First-principles data

When cubic Pt4GdCa in F-43m, no. 216 is calculated with r²SCAN, the unit cell volume (Z = 4) is 449.3 Å³ and the volume per atom is 18.72 Å³.
When wurtzite GaP is calculated with GFN1-xTB (tight binding), the unit cell volume (Z = 2) is 90.13 Å³.
We ran SevenNet-0 (machine-learned potential) on triclinic Ga4Pb3BaO10 in P1, no. 1 and found that its unit cell volume (18 atoms) is 294.3 Å³ and its volume per atom is 16.35 Å³.
When hexagonal Cd5Ca in P6/mmm, no. 191 is calculated with PBEsol+SOC, the conventional cell volume is 139.5 Å³ and the number of formula units Z is 1.
We ran MACE-MPA-0 (machine-learned potential) on orthorhombic Hf2ScLiO6 in Pmm2, no. 25 and found that its cell volume V (10 atoms) is 142.0 Å³.
We ran r²SCAN on monoclinic Ca2Te3O8 in C2/c, no. 15 and found that its cell volume V (52 atoms) is 965.1 Å³ and its volume per atom is 18.56 Å³.
We ran CHGNet 0.3.0 (machine-learned potential) on antiperovskite AlGd3C and found that its volume of the unit cell (Z = 1) is 121.2 Å³.
When tetragonal Th5Ge4As in I4/m, no. 87 is calculated with r²SCAN, the volume of the unit cell (20 atoms) is 562.6 Å³.